Computed values

Q: What does r²SCAN give for Zr6CuSb2 (P-62m)?
A: The E_f is -0.58 eV per atom.

Q: What does r2SCAN+rVV10 give for C12H14N4O4 (Fdd2, #43)?
A: The E_f is -0.28 eV per atom.

Task: estimate the r²SCAN result for TiMoGe4 (C2/m).
Answer: E_f -0.18 eV per atom

Task: estimate the r2SCAN+U result for F6InMnV (C2, #5).
Answer: E_f -2.77 eV per atom